According to r2SCAN, InPd8Si2 (space group #12) has a volume per atom of 15 Å³/atom.

According to HSE06, AgZn2InS4 (space group I-4) has a theoretical band-gap energy of 2.1 eV. When Ag0.5In0.5ZnS2 (alloy) is measured, the optical gap is 1.95 eV (solid solution of ZnS and AgInS2).

According to a learned potential, amorphous As47Ge11Se25.6Te16.4 has a volumetric mass density of 4.622 g/cm3, a number of atoms per unit volume of 33.007 atoms/nm³ and a mean number of nearest neighbours per atom of 2.720.

According to r2SCAN, MnCe2BaS5 (space group #140) has a net magnetic moment μ of 0.2 μ_B/atom.

According to r2SCAN, non-crystalline SnO2-HfO2-ZnO (28 mol% HfO2 and 7 mol% ZnO, balance SnO2) (remark: a learned potential made the glass) has a DC dielectric constant of 15.929.

According to r2SCAN, GaAs2 (space group #205) (remark: doubtful) has a density of states within about 0.4 eV of the Fermi energy of 0.490 states/eV per atom.

At the r2SCAN level, Nb2SrLi2O7 (space group #139) shows an E above hull of 11 meV atom⁻¹, a cohesive energy per atom of 6.06 eV per atom and a ρ_calc of 4.70 g/cm3.

At the r2SCAN+rVV10 level, La2SrTe3 (space group #164) shows a C11 of 81.4 GPa, a C12 of 28.2 GPa, a C13 of 40.4 GPa, a C33 of 71.0 GPa, a C44 of 43.2 GPa and a C14 of 20.8 GPa.

According to linear response in r2SCAN, NbTiC2 (space group #166) has an electron-phonon coupling constant of 0.575.

At the r2SCAN level, Fe3Ge2 (space group #166) shows a maximum local magnetic moment of 2.46 Bohr magnetons, a μ_0M of 0.00 T, a magnitude of the spin polarisation of the Fermi-level density of states of 0.00 % and a min(E_non-FM) − E_FM of -7 meV per magnetic atom. As measured, Fe1.5Ge (alloy, Ni2In type, P63/mmc) has a saturation moment per atom of 0.84 μB.

At the r2SCAN level, Co9Hf2Y (space group #166) shows an Y 4d PDOS at E_F (states/eV/Y atom) of 0.48, a Hf 5d PDOS at E_F (states/eV/Hf atom) of 0.56 and a Co 3d PDOS at E_F (states/eV/Co atom) of 1.14.

At the r2SCAN+U level, InFeBa2O5 (space group #74) shows an EFG V_zz (In) of 11.2 ×10²¹ V/m², an asymmetry parameter of the electric field gradient at In of 0.20, an In NQCC (absolute value) of 208 MHz and a highest nuclear quadrupole resonance frequency of indium of 34.6 MHz.

At the r2SCAN level, ErK3Sb2O6 (space group #164) shows a 5p orbital population per Sb atom (occupied states) of 1.8, a Sb 5p-band center vs. VBM (occupied states) of -3.09 eV, a 2p orbital population per O atom (occupied states) of 5.1 and an O 2p-band center vs. VBM (occupied states) of -2.08 eV.

According to LDA, a 2D slab of SnZrTe4 (space group #10) (2-layer stack) has a cleaving energy of 0.3 J m⁻².

At the r2SCAN+U+rVV10 level, MnHg2CsI8 (space group #2) shows a volume per atom of 41 Å³/atom.

At the r2SCAN with HSE06 band edges level, a Cd electrode on HfSiO4 (remark: a learned potential made the glass; doubtful) shows a Schottky barrier Φ_p of 4.74 eV.